Simulation summary

r²SCAN predicts that Zr2Pd4Au3 in C2/m, no. 12 has a plasma frequency ω_p of 3.42 eV, an RMS Fermi velocity of 4.26 ×10⁵ m/s, a resistivity–mean free path product (ρλ) of 19.1 ×10⁻¹⁶ Ω m², an ω_p,min of 3.06 eV, a maximum plasma energy ħω_p of 3.73 eV and a product of resistivity and electron mean free path along the most favourable axis of 16.2 ×10⁻¹⁶ Ω m².
GGA-PBEsol gives Mn2Li5Ga in Pbam, no. 55 a bulk modulus of 31 GPa.
DFT-LDA gives MnPdTe2 in R3m, no. 160 a mean density of states in a window of roughly ±0.2 eV centred on E_F of 0.463 states/eV per atom, an average v_F of 4.644 10⁵ m/s, a spin polarization near E_F of 30.01 % and a maximum local spin moment of 3.461 μB.
HSE predicts that a neutral C vacancy defect (site 3 of 4) in ordered Sn0.125Si0.875C in C2, no. 5 (48-atom simulation cell) (remark: doubtful: the run may have ended in a false, metastable or unconverged electronic or spin state) has a calculated largest energy gap near the Fermi level of 1.435 eV, a calculated E_gap (HOMO-LUMO) of 0.685 eV, a total spin moment m_s of the cell of 2 μB and a maximum local spin moment of 0.147 μB.